Calculated properties

With r²SCAN+rVV10, we obtain for Pb5GeCl12 (C2/m) a per-atom electron population of the occupied Cl(3p) states of 5.4 and a Cl 3p-band center vs. VBM (occupied states) of -2.27 eV.
With r²SCAN, we obtain for Cu₂Ga₃Y₃ (Cmcm) a per-atom electron population of the occupied Ga(4p) states of 2.6 and an EF-referenced center of mass of the occupied Ga 4p partial DOS of -2.00 eV.
With r²SCAN+rVV10, we obtain for C₂₆H₃₂Cl₂MnN₄O₂ (P-1) a per-atom electron population of the occupied N(2p) states of 4.0, a N 2p-band center vs. VBM (occupied states) of -6.82 eV, a per-atom electron population of the occupied H(1s) states of 0.6, a H 1s-band center vs. VBM (occupied states) of -7.15 eV, a per-atom electron population of the occupied Mn(3d) states of 5.2 and a Mn 3d-band center vs. VBM (occupied states) of -2.07 eV.
With r²SCAN, we obtain for Al₃Ge₄Sr₂ (Cmce) a per-atom electron population of the occupied Al(3p) states of 2.0, an EF-referenced center of mass of the occupied Al 3p partial DOS of -4.16 eV, a per-atom electron population of the occupied Ge(4s) states of 1.5, an EF-referenced center of mass of the occupied Ge 4s partial DOS of -8.07 eV, a per-atom electron population of the occupied Ge(4p) states of 3.1 and an EF-referenced center of mass of the occupied Ge 4p partial DOS of -2.53 eV.
Calculations on Ba₆Cl₃N₂Rh (C2/m) with r²SCAN+rVV10 yield a per-atom electron population of the occupied Cl(3p) states of 5.7 and a Cl 3p-band center vs. VBM (occupied states) of -4.64 eV.
Calculations on YBi2F11 (Ibam) with r²SCAN yield a per-atom electron population of the occupied Y(4d) states of 0.9, an EF-referenced center of mass of the occupied Y 4d partial DOS of -3.99 eV, a per-atom electron population of the occupied Bi(6s) states of 1.4, an EF-referenced center of mass of the occupied Bi 6s partial DOS of -8.15 eV, a per-atom electron population of the occupied Bi(6p) states of 0.9 and an EF-referenced center of mass of the occupied Bi 6p partial DOS of -5.18 eV.
Calculations on IrMoNbRh (Pmmm) with r²SCAN yield a per-atom electron population of the occupied Nb(4d) states of 4.1, an EF-referenced center of mass of the occupied Nb 4d partial DOS of -2.74 eV, a per-atom electron population of the occupied Mo(4d) states of 5.2, an EF-referenced center of mass of the occupied Mo 4d partial DOS of -2.55 eV, a per-atom electron population of the occupied Rh(4d) states of 8.2 and an EF-referenced center of mass of the occupied Rh 4d partial DOS of -3.00 eV.
Calculations on ordered Zr₀.₅Ti₀.₅Ni (P2₁/m) with r²SCAN yield a per-atom electron population of the occupied Zr(4d) states of 3.2, an EF-referenced center of mass of the occupied Zr 4d partial DOS of -2.24 eV, a per-atom electron population of the occupied Ti(3d) states of 2.9, an EF-referenced center of mass of the occupied Ti 3d partial DOS of -2.05 eV, a per-atom electron population of the occupied Ni(3d) states of 8.8 and an EF-referenced center of mass of the occupied Ni 3d partial DOS of -2.47 eV.
With r²SCAN, we obtain for CaIrP₂Ru (P3₂21) a per-atom electron population of the occupied Ru(4d) states of 7.5, an EF-referenced center of mass of the occupied Ru 4d partial DOS of -2.68 eV, a per-atom electron population of the occupied Ir(5d) states of 8.1, an EF-referenced center of mass of the occupied Ir 5d partial DOS of -3.74 eV, a per-atom electron population of the occupied P(3p) states of 3.7 and an EF-referenced center of mass of the occupied P 3p partial DOS of -4.70 eV.
With r²SCAN+rVV10, we obtain for Ag₂SbTe₂ (P-1) a per-atom electron population of the occupied Te(5s) states of 1.9, an EF-referenced center of mass of the occupied Te 5s partial DOS of -11.53 eV, a per-atom electron population of the occupied Te(5p) states of 4.5 and an EF-referenced center of mass of the occupied Te 5p partial DOS of -2.98 eV.
Calculations on C12H28N4O2P2 (P-1) with r²SCAN+rVV10 yield a per-atom electron population of the occupied C(2p) states of 3.1, a C 2p-band center vs. VBM (occupied states) of -5.17 eV, a per-atom electron population of the occupied H(1s) states of 0.7, a H 1s-band center vs. VBM (occupied states) of -5.30 eV, a per-atom electron population of the occupied P(3p) states of 1.6 and a P 3p-band center vs. VBM (occupied states) of -5.98 eV.
With r²SCAN, we obtain for ordered Mg₀.₂₅Cd₀.₇₅O (P-43m) a per-atom electron population of the occupied Cd(4d) states of 9.9, a Cd 4d-band center vs. VBM (occupied states) of -6.31 eV, a per-atom electron population of the occupied O(2p) states of 5.4 and an O 2p-band center vs. VBM (occupied states) of -1.69 eV.
With r²SCAN+rVV10, we obtain for K₂PaSe₄U (P2/m) a per-atom electron population of the occupied U(5f) states of 3.1, an EF-referenced center of mass of the occupied U 5f partial DOS of -0.87 eV, a per-atom electron population of the occupied Se(4p) states of 4.6 and an EF-referenced center of mass of the occupied Se 4p partial DOS of -3.78 eV.
Calculations on BiMg₂O₆V (Cmcm) with r²SCAN yield a per-atom electron population of the occupied Bi(6s) states of 1.7, a Bi 6s-band center vs. VBM (occupied states) of -8.04 eV, a per-atom electron population of the occupied Bi(6p) states of 1.4, a Bi 6p-band center vs. VBM (occupied states) of -2.91 eV, a per-atom electron population of the occupied V(3d) states of 3.0 and a V 3d-band center vs. VBM (occupied states) of -3.17 eV.
With r²SCAN, we obtain for ordered Mn₂Se₂.₅S₀.₅ (C2/m) a per-atom electron population of the occupied Mn(3d) states of 5.3, an EF-referenced center of mass of the occupied Mn 3d partial DOS of -3.62 eV, a per-atom electron population of the occupied Se(4p) states of 4.7, an EF-referenced center of mass of the occupied Se 4p partial DOS of -2.98 eV, a per-atom electron population of the occupied S(3p) states of 5.0 and an EF-referenced center of mass of the occupied S 3p partial DOS of -4.09 eV.
Calculations on La₂PuRb₃Se₆ (C2/m) with r²SCAN+rVV10 yield a per-atom electron population of the occupied Rb(4p) states of 6.0, a Rb 4p-band center vs. VBM (occupied states) of -11.12 eV, a per-atom electron population of the occupied La(5d) states of 1.7, a per-atom electron population of the occupied La(4f) states of 0.2, a La 4f-band center vs. VBM (occupied states) of -1.61 eV and a per-atom electron population of the occupied Pu(6d) states of 2.0.
With r²SCAN, we obtain for LaOsN3 (P21/c) a per-atom electron population of the occupied La(5d) states of 1.3, a La 5d-band center vs. VBM (occupied states) of -4.40 eV, a per-atom electron population of the occupied La(4f) states of 0.2, a La 4f-band center vs. VBM (occupied states) of -3.00 eV, a per-atom electron population of the occupied Os(5d) states of 5.4 and an Os 5d-band center vs. VBM (occupied states) of -5.67 eV.
With r²SCAN, we obtain for AgIrScZr (F-43m) a per-atom electron population of the occupied Sc(3d) states of 1.8, an EF-referenced center of mass of the occupied Sc 3d partial DOS of -2.50 eV, a per-atom electron population of the occupied Zr(4d) states of 3.1, an EF-referenced center of mass of the occupied Zr 4d partial DOS of -2.57 eV, a per-atom electron population of the occupied Ir(5d) states of 8.0 and an EF-referenced center of mass of the occupied Ir 5d partial DOS of -3.05 eV.
With r²SCAN+rVV10, we obtain for AgCl₆NaTi (P312) a per-atom electron population of the occupied Ag(4d) states of 9.9, an Ag 4d-band center vs. VBM (occupied states) of -1.68 eV, a per-atom electron population of the occupied Ti(3d) states of 2.4, a per-atom electron population of the occupied Cl(3p) states of 5.5 and a Cl 3p-band center vs. VBM (occupied states) of -2.84 eV.
With r²SCAN+U, we obtain for CK₂Mn₃O₁₁V₂ (P6₃/m) a per-atom electron population of the occupied K(3p) states of 6.0, a K 3p-band center vs. VBM (occupied states) of -12.53 eV, a per-atom electron population of the occupied Mn(3d) states of 5.1, a Mn 3d-band center vs. VBM (occupied states) of -2.49 eV, a per-atom electron population of the occupied V(3d) states of 2.9 and a V 3d-band center vs. VBM (occupied states) of -4.41 eV.
With r²SCAN, we obtain for B₄Hf₂Mn₅ (Fmmm) a per-atom electron population of the occupied Hf(5d) states of 3.0, an EF-referenced center of mass of the occupied Hf 5d partial DOS of -2.85 eV, a per-atom electron population of the occupied Mn(3d) states of 5.8, an EF-referenced center of mass of the occupied Mn 3d partial DOS of -2.62 eV, a per-atom electron population of the occupied B(2p) states of 2.7 and an EF-referenced center of mass of the occupied B 2p partial DOS of -3.75 eV.
With r²SCAN, we obtain for Cu2Au8Sn (C2/m) a per-atom electron population of the occupied Sn(5p) states of 2.8 and an EF-referenced center of mass of the occupied Sn 5p partial DOS of -4.35 eV.
Calculations on Cs₂CuSb (Cmcm) with r²SCAN+rVV10 yield a per-atom electron population of the occupied Cs(5p) states of 6.0, a Cs 5p-band center vs. VBM (occupied states) of -9.86 eV, a per-atom electron population of the occupied Cu(3d) states of 9.9, a Cu 3d-band center vs. VBM (occupied states) of -1.93 eV, a per-atom electron population of the occupied Sb(5s) states of 1.7 and a Sb 5s-band center vs. VBM (occupied states) of -8.25 eV.
Calculations on Fe₂Ir₉Rh (P4/mmm) with r²SCAN yield a per-atom electron population of the occupied Fe(3d) states of 6.5, an EF-referenced center of mass of the occupied Fe 3d partial DOS of -3.52 eV, a per-atom electron population of the occupied Rh(4d) states of 8.1, an EF-referenced center of mass of the occupied Rh 4d partial DOS of -3.66 eV, a per-atom electron population of the occupied Ir(5d) states of 7.9 and an EF-referenced center of mass of the occupied Ir 5d partial DOS of -3.60 eV.